Computed values

* Ba3Ca3Bi2SbH3 [R32]: DFT (r2SCAN) formation energy -0.96 eV per atom
* Ga$_2$HfNi$_9$ [No. 123]: r²SCAN+SOC spin magnetisation 0.14 T
* θ-alumina [No. 12], Hf$_\text{Al}$–Si$_\text{Al}$ complex: hybrid DFT (HSE06) transition level above valence band (+2/0) 4.87 eV, transition level below conduction band (+2/0) 1.70 eV, transition level above valence band (0/-1) 6.07 eV, transition level below conduction band (0/-1) 0.50 eV, transition level above valence band (-1/-2) 6.29 eV, transition level below conduction band (-1/-2) 0.28 eV
* amorphous Co$_{81}$P$_{19}$ alloy: DFT (r2SCAN) (remark: a learned potential made the glass) density 8.163 g/cm³, mean coordination 11.95, mean bond length 2.481 Å, formation energy -0.084 eV/atom
* CoO$_6$RuSr [No. 149]: PBEsol+DMFT largest lasting moment of a d shell in the paramagnet 0.821 μB, largest instantaneous moment of a d shell 1.821 μB
* CuInSeS [R3m]: DFT (r2SCAN) states at the Fermi level per eV per atom of its element (Cu 3d) 0.23, states at the Fermi level per eV per atom of its element (In 5s) 0.051, states at the Fermi level per eV per atom of its element (In 5p) 0.025, states at the Fermi level per eV per atom of its element (Se 4p) 0.28, states at the Fermi level per eV per atom of its element (S 3p) 0.038
* SrRuGe [P4/nmm]: r²SCAN+rVV10 density 6.36 g/cm³, energy above competing phases 2 meV/atom, cohesive energy 4.75 eV/atom, states at Fermi level 0.24 per eV per atom
* Na$_2$S$_2$O$_8$ (sodium persulfate) [No. 2]: DFT (r2SCAN) (remark: without LO-TO splitting) highest zone-center phonon 1292 cm⁻¹
* GeSb2O7 [P21/c]: r²SCAN+rVV10 volume 10.7 Å³ per atom
* C12H10Eu2O16 [P-1], (010) surface, ending in O over O and EuH: r²SCAN+rVV10 moment within spheres of topmost atoms (Eu) 6.07 μB
* a-H$_{11}$N$_{19}$Si$_{70}$ (mass density 2.304 g cm⁻³): r²SCAN+rVV10 (remark: a learned potential made the glass) pressure -1.1 GPa
* Mo$_2$Se$_6$Ta [No. 12]: r²SCAN+rVV10 plasma frequency 1.53 eV, rms Fermi velocity 3.64 ×10⁵ m/s, resistivity times mean free path 77.8 ×10⁻¹⁶ Ω m², lowest plasma frequency 0.44 eV, highest plasma frequency 2.52 eV, resistivity times mean free path along best axis 29.7 ×10⁻¹⁶ Ω m²